DFT results

r2SCAN meta-GGA predicts that tetragonal IrMg3Sr (P4/nmm) has a bare conduction-electron plasma energy Ep of 4.44 eV, an unscreened plasma energy (minimum over polarisation directions) of 4.25 eV, a lowest plasmon energy of 9.46 eV, a solar absorptance of an opaque sample of 51 %, a luminous transmittance T_lum for a 10 nm thin film of 32 % and a width of the hyperbolic frequency range of 0.00 eV.